At the r2SCAN meta-GGA level, AuLaAs₂ [P2₁/m] shows a density of 8.83 g/cm³, an energy relative to the most stable decomposition products of 9 meV per atom and a DOS at EF of 0.12 per eV per atom.
At the DFT (PBEsol) level, LiTiMnH6 [F-43m] shows a density of 3.51 g/cm³.
At the r2SCAN+rVV10 level, ZnCdCl₄ [C2/m] shows a density of 3.59 g/cm³, an energy relative to the most stable decomposition products of 29 meV per atom and a crystal binding energy relative to isolated atoms of 2.77 eV atom⁻¹.
According to r2SCAN+U, lithium manganese(III,IV) oxide [R3̄m] has a density of 4.19 g/cm³, an energy relative to the most stable decomposition products of 37 meV per atom and a DOS at EF of 0.07 per eV per atom. In the lab, LiMn2O4 (spinel, Fd-3m) shows a density of 4.2 g/cm³.
At the r2SCAN meta-GGA level, BaCN2 [I4/mcm] shows a density of 4.51 g/cm³, an energy relative to the most stable decomposition products of -438 meV per atom and a crystal binding energy relative to isolated atoms of 5.75 eV atom⁻¹. When BaCN2 (orthorhombic, Pn21a or Pnma) is measured, the density is 3.11 g/cm³ (single crystal, X-ray density, X-ray diffraction).
According to r2SCAN meta-GGA, BaCs₃F₅ [P2/m] has a density of 4.43 g/cm³ and a crystal binding energy relative to isolated atoms of 4.16 eV atom⁻¹.
According to DFT (PBEsol), LuPtAu [I4mm] has a density of 16.88 g/cm³ and a DOS at EF of 0.44 per eV per atom.
At the r2SCAN+rVV10 level, Ga₄AuCuLa₂ [Amm2] shows a density of 8.11 g/cm³, an energy relative to the most stable decomposition products of 27 meV per atom, a crystal binding energy relative to isolated atoms of 4.26 eV atom⁻¹ and a DOS at EF of 0.52 per eV per atom.
According to r2SCAN+rVV10, CrNaCl₃ [Cc] has a density of 2.73 g/cm³, an energy relative to the most stable decomposition products of 30 meV per atom and a crystal binding energy relative to isolated atoms of 3.46 eV atom⁻¹.
According to DFT (PBEsol), sodium tetrahydroaluminate [I4̄] has a density of 1.09 g/cm³. In the lab, NaAlH4 (tetragonal, I41/a) shows a density of 1.28 g/cm³.
According to r2SCAN meta-GGA, HgSc₃C [Pm3̄m] has a density of 6.25 g/cm³, a crystal binding energy relative to isolated atoms of 4.70 eV atom⁻¹ and a DOS at EF of 0.79 per eV per atom.
According to r2SCAN meta-GGA, Fe₂TbB₂ [I4/mmm] (no spin) has a density of 7.96 g/cm³ and a DOS at EF of 1.275 per eV per atom.